Simulation summary

Zn2GaAl4 in R-3m by DFT-r2SCAN -> calculated band-gap energy 0.0 eV